K3HoOs2O9 in P-3m1
functional: DFT-HSE06
remark: 4f levels left out
computed energy gap: 0.00 eV

SrHAsO4·H2O in Pbca
functional: DFT-HSE06
computed energy gap: 6.16 eV

K7BaY2B15O30 in R32
functional: DFT-HSE06
computed energy gap: 6.18 eV

CsAgBeF4 in P21/m
functional: DFT-HSE06
computed energy gap: 4.67 eV

hollandite TiO2 in I4/m
functional: DFT-HSE06
computed energy gap: 4.24 eV
expt.: TiO2 (anatase, I41/amd): band gap = 3.2 eV

VP3O9 in Cc
functional: DFT-HSE06
computed energy gap: 3.41 eV

La2PtAl3 in R-3m
functional: DFT-r2SCAN
computed energy gap: 0.00 eV

CdAl4Sb4Te in R3m
functional: DFT (LDA)
computed energy gap: 1.22 eV

ZrSnW2N6 in P1
functional: r²SCAN+rVV10
remark: without spin-orbit coupling
computed energy gap: 0.08 eV

Sr24W7AsO48 in P-1
functional: r²SCANh
computed energy gap: 1.10 eV

Dy2Se2S in Immm
functional: DFT-HSE06
remark: 4f levels left out
computed energy gap: 1.75 eV

Mg3ZnGa3Ge2 in P-62m
functional: DFT-r2SCAN
computed energy gap: 0.00 eV

TaMoAsP in Imm2
functional: r²SCAN+rVV10
computed energy gap: 0.00 eV

C11H17NO3 in P1, at a pressure of 2 GPa
functional: BEEF-vdW
computed energy gap: 4.40 eV

Ba3SrMg2S6 in Cm
functional: HISS
computed energy gap: 3.54 eV

ScTe in P63/mmc, (10-10) biaxial strain, ε = +0.75%
functional: SCAN+rVV10
computed energy gap: 0.00 eV